DFT results

- ScAl2N3 [P-3m1]: DFT (PBE) cell volume V 134.9 Å³, number of atoms in the cell 12
- Al3TaTi6 [P2_1/m]: r2SCAN meta-GGA cell volume V 334.4 Å³, number of atoms in the cell 20
- AsBGa3P3 [Amm2]: PET-OMat-S (machine-learned potential) cell volume V (Z = 2) 304.2 Å³, volume per atom 19.01 Å³
- Al4Li5Sn [P4/mmm]: r2SCAN meta-GGA cell volume V 164.1 Å³, number of atoms in the cell 10
- MoTa [Cmmm]: PET-MAD-S 1.6 (machine-learned potential) cell volume V (Z = 2) 67.06 Å³
- zinc-blende InP [F-43m]: PET-OMat-S (machine-learned potential) cell volume V (8 atoms) 211.6 Å³
- K3S3Ti [Cmce]: r2SCAN meta-GGA cell volume V (Z = 8) 1604 Å³, volume per atom 28.65 Å³
- Ge [C2/m]: PET-OMat-S (machine-learned potential) cell volume V 399.9 Å³, number of atoms in the cell 16
- HfO2 [Pbcn]: r2SCAN meta-GGA cell volume V (12 atoms) 147.0 Å³
- AlO10V5 [P-1]: r²SCAN+U cell volume V 160.0 Å³, number of atoms in the cell 16
- monazite-type CaO4S: r²SCAN+rVV10 cell volume V (Z = 4) 280.1 Å³
- AsCaPt [P6_3/mmc]: r2SCAN meta-GGA cell volume V (6 atoms) 128.6 Å³